Computed values

| Formula | Symmetry | Functional | Result |
|---|---|---|---|
| Fe1 Se8 Ta4 | P63/mmc | DFT (r2SCAN) | absolute local spin moment on Fe including SOC 3.22 μB; total spin moment (SOC included) 3.18 μB per formula unit |
| Hf10CrSb5 | I422 | DFT (r2SCAN) | absolute local spin moment on Cr including SOC 2.82 μB |
| Cu2 Li2 Pu1 Se4 | C2/m | DFT (r2SCAN) | absolute local spin moment on Pu including SOC 4.13 μB |
| Al2 Mn1 Te4 | Pnma | r2SCAN+rVV10 | absolute local spin moment on Mn including SOC 4.41 μB |